First-principles data

crystal; symmetry; theory; result
TmCu2Si2; I4/mmm; r2SCAN meta-GGA; "nearest-neighbour spacing d(Si–Si) 2.32 Å; NN Cu–Si separation 2.36 Å; NN Tm–Si separation 3.00 Å"
Rb2AsI5; I4mm; r2SCAN+rVV10; "NN As–I separation 2.56 Å; NN Rb–I separation 3.89 Å"
La4RhZn3; P4/mmm; r2SCAN meta-GGA; "NN La–Rh separation 3.11 Å; NN La–Zn separation 3.23 Å"
Na2Cr2NpS6; C2/m; r2SCAN meta-GGA; "NN Cr–S separation 2.43 Å; NN Np–S separation 2.66 Å; NN Na–S separation 2.80 Å"
SrYAu2Ge2; P-3m1; r2SCAN meta-GGA; "NN Au–Ge separation 2.53 Å; NN Y–Au separation 3.16 Å; NN Sr–Ge separation 3.40 Å"
NiPtIn4; P4/mmm; r2SCAN meta-GGA; "NN Ni–In separation 2.68 Å; NN Pt–In separation 2.77 Å"
Ag2Zn8Ga; C2/m; r2SCAN meta-GGA; "nearest-neighbour spacing d(Zn–Zn) 2.60 Å; NN Zn–Ga separation 2.63 Å; NN Ag–Zn separation 2.69 Å"
Ca5UN4; C2/m; r2SCAN meta-GGA; "NN U–N separation 2.24 Å; NN Ca–N separation 2.41 Å"